Sn₄Ru (I4/mmm, #139) by r2SCAN meta-GGA => volume 24.1 Å³ per atom
ZnNi₃O₇ (R-3, #148) by GGA-PBEsol => volume 10.0 Å³ per atom
In₆N₂P₃As (P3m1, #156) by GGA-PBEsol => volume 22.3 Å³ per atom
LuSc2ZnN (P4/mmm) by mBEEF => volume 18.0 Å³ per atom